compound; space group; theory; remark; result
Hf4Sn2N3 (hafnium tin nitride); No. 12; r2SCAN meta-GGA; -; "unit-cell volume 279.9 Å³; number of atoms in the cell 18"
intermetallic Ba4Ag2Zn; No. 139; r2SCAN meta-GGA; -; volume of the unit cell (14 atoms) 540.8 Å³
FrYTe2 (francium yttrium telluride); No. 194; DFT (PBEsol); -; unit cell volume (Z = 2) 308.4 Å³
PF3; P213; r2SCAN meta-GGA; -; "volume of the unit cell 312.8 Å³; number of atoms in the cell 16; volume per atom 19.55 Å³"
K2OsO2F4; C2/m; r2SCAN meta-GGA; doubtful: two programs disagree under PBEsol; volume of the conventional unit cell (Z = 2) 265.0 Å³
MnP-type NiSi; -; DFT (PBE); -; "volume of the unit cell (8 atoms) 97.80 Å³; volume per atom 12.23 Å³"
YFe11Si (yttrium iron silicide); No. 129; r2SCAN meta-GGA; -; "unit-cell volume 345.3 Å³; number of atoms in the cell 26"
InTeS2; No. 166; r2SCAN+D3(BJ)-ATM; -; "unit cell volume (hexagonal axes) 302.6 Å³; number of atoms in the cell 12"